r2SCAN meta-GGA run on Yb₂Ru₂O₇ pyrochlore finished: hull distance = 0.0 meV atom⁻¹, energy of cohesion = 5.59 eV per atom, electronic DOS g(E_F) = 0.86 per eV per atom, Sommerfeld parameter γ from the bare DOS at E_F = 22.3 mJ/(mol K²), ρ_calc = 8.55 g/cm³, formation energy per atom including spin-orbit coupling = -2.317 eV per atom
r²SCAN+rVV10 run on orthorhombic CuTe₂ (No. 58) finished: hull distance = 24 meV atom⁻¹, energy of cohesion = 3.07 eV per atom, electronic DOS g(E_F) = 0.50 per eV per atom, Sommerfeld parameter γ from the bare DOS at E_F = 3.54 mJ/(mol K²), ρ_calc = 7.18 g/cm³, formation energy per atom including spin-orbit coupling = -0.021 eV per atom
r²SCAN+rVV10 run on K3LiU2Se6 (C2/m) finished: hull distance = 2 meV atom⁻¹, energy of cohesion = 4.30 eV per atom, electronic DOS g(E_F) = 0.20 per eV per atom, Sommerfeld parameter γ from the bare DOS at E_F = 5.5 mJ/(mol K²), ρ_calc = 5.19 g/cm³, formation energy per atom including spin-orbit coupling = -1.584 eV per atom
PBEsol+DMFT run on monoclinic Ca₂Co₃PdGe₂P₂ (No. 5) finished: Sommerfeld parameter γ = 37.90 mJ/(mol K²)
r²SCAN, harmonic run on tetragonal CaPd₄Al (No. 123) finished: upper edge divided by lower edge of the lowest-frequency gap in the r2SCAN phonon spectrum (set to 1 without a gap) = 1.14, E_ZPE (r2SCAN) = 29.7 meV atom⁻¹, S_vib(298 K, r2SCAN) = 210.0 J/(mol K)
r²SCAN+U run on monoclinic Mn₃(AsO₄)₂ (No. 14) finished: isochoric molar heat capacity at 50 K = 47 J/(mol K), isochoric molar heat capacity at 100 K = 114 J/(mol K), isochoric molar heat capacity at 200 K = 199 J/(mol K), isochoric molar heat capacity at 298 K = 244 J/(mol K), isochoric molar heat capacity at 600 K = 296 J/(mol K), isochoric molar heat capacity at 1000 K = 313 J/(mol K); vs expt.: Mn3(AsO4)2 (phase not stated): heat capacity = 261.79 J/(mol K) (single crystal, 298.15 K)
r2SCAN meta-GGA run on tetragonal ZrCrPt₁₄ (No. 123) finished: hull distance = 34 meV atom⁻¹, energy of cohesion = 5.91 eV per atom, electronic DOS g(E_F) = 1.14 per eV per atom, Sommerfeld parameter γ from the bare DOS at E_F = 43.2 mJ/(mol K²), ρ_calc = 19.31 g/cm³, formation energy per atom including spin-orbit coupling = -0.347 eV per atom
r2SCAN meta-GGA run on Zn₂SiO₄ phase II finished: S_vib(50 K) = 8.4 J/(mol K), S_vib(100 K) = 31.5 J/(mol K), S_vib(200 K) = 81.9 J/(mol K), S_vib(298 K) = 126.0 J/(mol K), S_vib(600 K) = 224.7 J/(mol K), S_vib(1000 K) = 307.3 J/(mol K); vs expt.: Zn2SiO4 (hexagonal, R-3): standard entropy = 131.4 J/(mol K) (298 K)